## Cs2SrPuO4 in P2/m
r2SCAN+U results
E_hull: 0.0 meV per atom
calculated density: 6.85 g/cc

## tetragonal FeLaSrO4 in I4mm
r2SCAN+U results
E(VB) − E(VB−1) in the spin channel of the valence-band maximum: 0.18 eV

## Zr5Si3 on top of Si (110)
r2SCAN meta-GGA results
interface energy: 0.929 J/m^2

## K8Ba4Y4Se11SI3Br in Pm
r2SCAN with the gap of HSE06, with independent particles results
k_film(193 nm): 1.19
real part of the film's complex refractive index at 193 nm: 2.23

## rhombohedral YBaS2 in R-3m
r2SCAN+rVV10 results
real part of the dielectric function at 633 nm: -0.70
ε2 at 633 nm: 0.72

## rhombohedral WV3Hf2 in R-3m
r2SCAN meta-GGA results
Hf 5d projected DOS at the Fermi level (states/eV per Hf atom): 1.30
V 3d projected DOS at the Fermi level (states/eV per V atom): 1.52
W 5d projected DOS at the Fermi level (states/eV per W atom): 0.36

## cubic BiAgFr2Cl6 in Fm-3m
r2SCAN+rVV10 results
E_hull: 0.0 meV per atom
calculated density: 5.20 g/cc
formation energy with SOC: -1.591 eV per atom

## orthorhombic Sn2CdS3 in Imm2, neutral Cd self-interstitial (Cd(i)), 30-atom supercell
r2SCAN meta-GGA results
calculated largest gap near EF: 0.380 eV
calculated energy separation between the highest filled and lowest empty states: 0.380 eV

## Sc4RuIr2Sn in R-3m
r2SCAN meta-GGA results
N(EF) including spin-orbit coupling: 0.29 per eV per atom

## ZnFeP2O7 in P-1
HSE06 hybrid DFT results
calculated direct gap Eg^dir: 4.11 eV

## tetragonal RhWTi2 in P4/mmm
r2SCAN meta-GGA results
N(EF) including spin-orbit coupling: 0.58 per eV per atom
atomization energy per atom with SOC: 6.01 eV per atom

## rhombohedral ordered InSe0.5S0.5 in R3m
r2SCAN+rVV10 results
formation energy per atom: -0.67 eV per atom